DFT results

HfZrTiPd4As4 in Pm, no. 6 by r²SCAN => G-modulus 56.2 GPa, elastic modulus (E) 148 GPa, lateral contraction ratio ν 0.32, ρ_calc 8.97 g cm⁻³, bulk modulus (K) 136 GPa, universal elastic anisotropy index 0.23